Computed values

Within DFT-LDA, AlGaLaMn2Si (P4mm) is found to have a cell volume V (Z = 1) of 100.9 Å³.
Within r²SCAN, GdLiSe2 (R-3m) is found to have a unit cell volume (hexagonal axes) of 284.6 Å³ and a number of formula units Z of 3.
Within r²SCAN, BiLi7O6 (R3m) is found to have a volume of the conventional unit cell (hexagonal axes) of 446.0 Å³ and a number of formula units Z of 3.
Li4S24Ti5V6 (R-3) was studied in r²SCAN, where its unit cell volume (hexagonal axes) equals 2187 Å³ and its number of atoms in the cell equals 117.
In3LaLu2 (P4/mmm) was studied in PET-OMat-S (machine-learned potential), where its unit cell volume equals 162.4 Å³, its number of formula units Z equals 1 and its volume per atom equals 27.06 Å³.
BiSTe (C2/m) was studied in GGA-PBEsol, where its unit cell volume equals 356.3 Å³, its number of atoms in the cell equals 12 and its volume per atom equals 29.69 Å³.
SbS2 (C2/m) was studied in optB86b-vdW, where its unit cell volume (24 atoms) equals 564.5 Å³.
Al6BGaN8 (P-42m) was studied in PET-OMAD-S (machine-learned potential), where its unit cell volume (16 atoms) equals 159.1 Å³ and its volume per atom equals 9.946 Å³.